Computed values

crystal & symmetry & functional & result \\
\hline
La₈P₃SeTe₄ & R-3m & r2SCAN+rVV10 & energy above hull 0.0 meV/atom; cohesive energy 5.53 eV/atom; states at Fermi level 0.39 per eV per atom; unenhanced Sommerfeld coefficient 14.6 mJ/(mol K²); density 6.08 g/cm³; formation energy with spin-orbit coupling -1.957 eV/atom \\
FePd8Pt2 & C2/m & r2SCAN & energy above hull 18 meV/atom; cohesive energy 4.53 eV/atom; states at Fermi level 0.98 per eV per atom; unenhanced Sommerfeld coefficient 25.4 mJ/(mol K²); density 13.24 g/cm³; formation energy with spin-orbit coupling -0.093 eV/atom \\
V12AlSb3 & Pmmm & r2SCAN & energy above hull 31 meV/atom; cohesive energy 4.45 eV/atom; states at Fermi level 0.88 per eV per atom; unenhanced Sommerfeld coefficient 33.1 mJ/(mol K²); density 7.17 g/cm³; formation energy with spin-orbit coupling -0.245 eV/atom \\
Au₃Mg₂Sc₂ & R-3m & r2SCAN & energy above hull 94 meV/atom; cohesive energy 3.74 eV/atom; states at Fermi level 0.58 per eV per atom; unenhanced Sommerfeld coefficient 9.66 mJ/(mol K²); density 8.46 g/cm³; formation energy with spin-orbit coupling -0.669 eV/atom \\
URh6In & P4/mmm & r2SCAN & energy above hull 0.0 meV/atom; cohesive energy 5.56 eV/atom; states at Fermi level 0.71 per eV per atom; unenhanced Sommerfeld coefficient 13.36 mJ/(mol K²); density 13.02 g/cm³; formation energy with spin-orbit coupling -0.530 eV/atom \\
AgGa₁₂La₄ & Im-3m & r2SCAN & energy above hull 88 meV/atom; cohesive energy 3.66 eV/atom; states at Fermi level 0.35 per eV per atom; unenhanced Sommerfeld coefficient 13.9 mJ/(mol K²); density 6.94 g/cm³ \\
Ni₂TiZn & Fm-3m & r2SCAN & energy above hull 0.0 meV/atom; cohesive energy 4.28 eV/atom; states at Fermi level 0.66 per eV per atom; unenhanced Sommerfeld coefficient 6.28 mJ/(mol K²); density 7.80 g/cm³ \\
RbAgPuTe2S & P21/m & r2SCAN+rVV10 & energy above hull 38 meV/atom; cohesive energy 3.80 eV/atom; states at Fermi level 0.55 per eV per atom; unenhanced Sommerfeld coefficient 7.74 mJ/(mol K²); density 6.41 g/cm³; formation energy with spin-orbit coupling -1.174 eV/atom \\
Al₂CoLa & Cmcm & r2SCAN & energy above hull 63 meV/atom; cohesive energy 4.40 eV/atom; states at Fermi level 0.43 per eV per atom; unenhanced Sommerfeld coefficient 4.00 mJ/(mol K²); density 5.50 g/cm³ \\
ordered ScTe₀.₂₅Se₀.₇₅ & Pmmm & r2SCAN & energy above hull 82 meV/atom; cohesive energy 4.89 eV/atom; states at Fermi level 0.61 per eV per atom; unenhanced Sommerfeld coefficient 2.90 mJ/(mol K²); density 5.21 g/cm³; formation energy with spin-orbit coupling -1.638 eV/atom \\
Al₁₁CaCr & C2/m & r2SCAN & energy above hull 30 meV/atom; cohesive energy 3.58 eV/atom; states at Fermi level 0.37 per eV per atom; unenhanced Sommerfeld coefficient 11.4 mJ/(mol K²); density 2.91 g/cm³ \\
Br₄Fr₈I₃ & C2/m & r2SCAN+rVV10 & energy above hull 78 meV/atom; states at Fermi level 0.09 per eV per atom; unenhanced Sommerfeld coefficient 3.1 mJ/(mol K²); density 4.70 g/cm³; formation energy with spin-orbit coupling -1.678 eV/atom \\